Computed values

Within r2SCAN meta-GGA, Sc2SnN3 in Immm is found to have a conventional cell volume of 147.3 Å³ and a number of atoms in the cell of 12.